Calculated properties

TiHf₃Sc₃N₈ [#166] by DFT-r2SCAN -> imaginary part of the dielectric constant due to interband transitions at 3 eV 9.5, imaginary part of the dielectric constant due to interband transitions at 5 eV 6.5
Rh₂BiSe₂ [#11] by DFT-r2SCAN -> imaginary part of the dielectric constant due to interband transitions at 3 eV 14, imaginary part of the dielectric constant due to interband transitions at 5 eV 6.6
Ba2CuAu3 [Fmmm] by DFT-r2SCAN -> imaginary part of the dielectric constant due to interband transitions at 3 eV 6.6, imaginary part of the dielectric constant due to interband transitions at 5 eV 4.7
AuCu₄Ni [#12] by DFT-r2SCAN -> imaginary part of the dielectric constant due to interband transitions at 0.5 eV 57, imaginary part of the dielectric constant due to interband transitions at 0.75 eV 29, imaginary part of the dielectric constant due to interband transitions at 1 eV 28, imaginary part of the dielectric constant due to interband transitions at 1.25 eV 30, imaginary part of the dielectric constant due to interband transitions at 1.5 eV 24, imaginary part of the dielectric constant due to interband transitions at 2 eV 16
RhTi₃C [#74] by DFT-r2SCAN -> imaginary part of the dielectric constant due to interband transitions at 3 eV 20, imaginary part of the dielectric constant due to interband transitions at 5 eV 10
CoLa₂P [#38] by DFT-r2SCAN -> imaginary part of the dielectric constant due to interband transitions at 3 eV 11, imaginary part of the dielectric constant due to interband transitions at 5 eV 8.3
AlHfRu₂ [#123] by DFT-r2SCAN -> imaginary part of the dielectric constant due to interband transitions at 0.5 eV 35, imaginary part of the dielectric constant due to interband transitions at 0.75 eV 16, imaginary part of the dielectric constant due to interband transitions at 1 eV 5.7, imaginary part of the dielectric constant due to interband transitions at 1.25 eV 9.4, imaginary part of the dielectric constant due to interband transitions at 1.5 eV 11, imaginary part of the dielectric constant due to interband transitions at 2 eV 10
AuHf₃C [#63] by DFT-r2SCAN -> imaginary part of the dielectric constant due to interband transitions at 3 eV 7.7, imaginary part of the dielectric constant due to interband transitions at 5 eV 7.2
Al₄AgBa₂Si₃ [#115] by DFT-r2SCAN -> imaginary part of the dielectric constant due to interband transitions at 3 eV 17, imaginary part of the dielectric constant due to interband transitions at 5 eV 6.3
Sn₄RuCa [#140] by DFT-r2SCAN -> imaginary part of the dielectric constant due to interband transitions at 3 eV 20, imaginary part of the dielectric constant due to interband transitions at 5 eV 9.0
Ca3InO [Pm-3m] by DFT-r2SCAN -> imaginary part of the dielectric constant due to interband transitions at 0.5 eV 2.7, imaginary part of the dielectric constant due to interband transitions at 0.75 eV 1.4, imaginary part of the dielectric constant due to interband transitions at 1 eV 0.96, imaginary part of the dielectric constant due to interband transitions at 1.25 eV 1.0, imaginary part of the dielectric constant due to interband transitions at 1.5 eV 1.8, imaginary part of the dielectric constant due to interband transitions at 2 eV 5.0
AuCu₄Pd₄ [#139] by DFT-r2SCAN -> imaginary part of the dielectric constant due to interband transitions at 3 eV 9.6, imaginary part of the dielectric constant due to interband transitions at 5 eV 5.5